Simulation summary

WPtNi2 in No. 119 was studied in vdW-DF3-opt2, where its volume of the unit cell equals 103.3 Å³ and its number of atoms in the cell equals 8.
Ba2Fe2OS2F2 in No. 139 was studied in DFT (PBEsol), where its volume of the unit cell equals 312.5 Å³, its number of formula units Z equals 2 and its volume per atom equals 17.36 Å³.